Simulation summary

Mg2NiPd9 (P4/mmm)
functional: r2SCAN
cell volume: 177.4 Å³
number of formula units Z: 1

Pt2Ge (I4/mmm)
functional: PBEsol
cell volume: 98.52 Å³
number of formula units Z: 2

BaVO2H (P4/mmm)
functional: r2SCAN
unit-cell volume: 62.32 Å³
number of formula units Z: 1

ScAl2BP4 (Imm2)
functional: MACE-MPA-0 (machine-learned potential)
cell volume V: 302.0 Å³
number of formula units Z: 2
volume per atom: 18.87 Å³